Q: What does r2SCAN+U give for Ba2Sr2La2Cu6O13 (Fmm2)?
A: The convex hull distance ΔE_hull is 27 meV atom⁻¹ and the density ρ is 6.11 g/cm3.

Q: What does r2SCAN give for La2Zr2O7 (Fd-3m)?
A: The convex hull distance ΔE_hull is 0.0 meV atom⁻¹, the cohesive energy is 7.36 eV per atom and the density ρ is 6.01 g/cm3.
As measured, it has a density of 6.07 g/cm³ (pyrochlore, single crystal, X-ray density, X-ray diffraction).

Q: What does r2SCAN+U+rVV10 give for BSCCO-2212 (Bi-2212) (Ccc2)?
A: The convex hull distance ΔE_hull is 20 meV atom⁻¹, the density ρ is 6.53 g/cm3 and the formation enthalpy with spin-orbit coupling is -1.928 eV per atom.
Measurements on Sr2CaBi2Cu2O8 (2212, I4/mmm) find a density of 6.4 g/cm³.

Task: estimate the r2SCAN+U result for FrFePO4·6H2O (Imm2).
Answer: convex hull distance ΔE_hull 0.0 meV atom⁻¹, density ρ 3.13 g/cm3 and formation enthalpy with spin-orbit coupling -1.441 eV per atom

Q: What does r2SCAN give for strontium orthotellurate (P2_1/c)?
A: The convex hull distance ΔE_hull is 6 meV atom⁻¹, the cohesive energy is 5.02 eV per atom, the density ρ is 5.42 g/cm3 and the formation enthalpy with spin-orbit coupling is -2.545 eV per atom.

Task: estimate the r2SCAN result for AgCuO2 (P2_1/c).
Answer: convex hull distance ΔE_hull 25 meV atom⁻¹, cohesive energy 3.60 eV per atom and density ρ 7.30 g/cm3

Task: estimate the r2SCAN result for CmNbO4 (P2/c).
Answer: convex hull distance ΔE_hull 0.0 meV atom⁻¹, cohesive energy 6.92 eV per atom, density ρ 8.57 g/cm3, total magnetic moment 0.00 μB per formula unit and formation enthalpy with spin-orbit coupling -3.307 eV per atom

Q: What does r2SCAN give for Lu3CmS6 (P21/m)?
A: The convex hull distance ΔE_hull is 0.0 meV atom⁻¹, the cohesive energy is 5.77 eV per atom, the density ρ is 7.16 g/cm3, the total magnetic moment is 0.00 μB per formula unit and the formation enthalpy with spin-orbit coupling is -2.306 eV per atom.

Task: estimate the r2SCAN result for EuP5O14 (P2_1/c).
Answer: convex hull distance ΔE_hull 0.0 meV atom⁻¹, cohesive energy 5.39 eV per atom and density ρ 3.46 g/cm3

Q: What does r2SCAN+rVV10 give for DyHoCBr2 (P3m1) (remark: 4f levels left out)?
A: The convex hull distance ΔE_hull is 0.0 meV atom⁻¹ and the density ρ is 7.11 g/cm3.

Q: What does r2SCAN+rVV10 give for Mg(HSeO3)2·4H2O (C2/c)?
A: The convex hull distance ΔE_hull is 0.0 meV atom⁻¹, the cohesive energy is 3.78 eV per atom and the density ρ is 2.48 g/cm3.

Q: What does r2SCAN+U give for MgVP2O7 (P-1)?
A: The convex hull distance ΔE_hull is 18 meV atom⁻¹ and the density ρ is 3.44 g/cm3.

Q: What does r2SCAN give for BaRh2Ge4S6 (Pbca)?
A: The convex hull distance ΔE_hull is 13 meV atom⁻¹, the cohesive energy is 4.43 eV per atom and the density ρ is 5.27 g/cm3.
Experimentally, BaRh2Ge4S6 (orthorhombic) has a density of 5.36 g/cm³ (calculated from X-ray cell).

Q: What does r2SCAN+rVV10 give for C4H4AgF4N2NbO (Cmce)?
A: The convex hull distance ΔE_hull is 202 meV atom⁻¹, the cohesive energy is 5.02 eV per atom and the density ρ is 3.08 g/cm3.

Task: estimate the r2SCAN+U result for RbRa2Fe2F9 (P1).
Answer: convex hull distance ΔE_hull 6 meV atom⁻¹, density ρ 6.20 g/cm3 and formation enthalpy with spin-orbit coupling -3.291 eV per atom

Q: What does r2SCAN+U give for Ni2MnO2(BO3) (Pbam)?
A: The convex hull distance ΔE_hull is 0.0 meV atom⁻¹ and the density ρ is 5.17 g/cm3.

Q: What does r2SCAN+rVV10 give for BaYAuSeS2 (Cmcm)?
A: The convex hull distance ΔE_hull is 80 meV atom⁻¹, the cohesive energy is 5.00 eV per atom, the density ρ is 6.26 g/cm3 and the formation enthalpy with spin-orbit coupling is -1.797 eV per atom.

Q: What does r2SCAN give for SnTc(PO4)2 (C2/m)?
A: The convex hull distance ΔE_hull is 56 meV atom⁻¹, the cohesive energy is 5.27 eV per atom, the density ρ is 4.32 g/cm3 and the formation enthalpy with spin-orbit coupling is -2.013 eV per atom.

Task: estimate the r2SCAN result for LiSrSmS3 (C2/m) (remark: 4f levels left out).
Answer: convex hull distance ΔE_hull 0.0 meV atom⁻¹ and density ρ 4.04 g/cm3

Task: estimate the r2SCAN result for NaBaGaS3 (Pnma).
Answer: convex hull distance ΔE_hull 0.0 meV atom⁻¹, cohesive energy 4.07 eV per atom and density ρ 3.58 g/cm3

Q: What does r2SCAN+rVV10 give for Rb2CuBr4 (P4/mmm)?
A: The convex hull distance ΔE_hull is 25 meV atom⁻¹, the cohesive energy is 2.98 eV per atom and the density ρ is 3.65 g/cm3.

Task: estimate the r2SCAN result for LiCuO2 (C2/m).
Answer: convex hull distance ΔE_hull 26 meV atom⁻¹, cohesive energy 4.04 eV per atom and density ρ 4.58 g/cm3

Task: estimate the r2SCAN+U+rVV10 result for TlIn2TiI6 (P1).
Answer: convex hull distance ΔE_hull 79 meV atom⁻¹, density ρ 5.01 g/cm3 and formation enthalpy with spin-orbit coupling -0.627 eV per atom

Q: What does r2SCAN+U+rVV10 give for Na2LiCrBr6 (R3)?
A: The convex hull distance ΔE_hull is 34 meV atom⁻¹ and the density ρ is 3.59 g/cm3.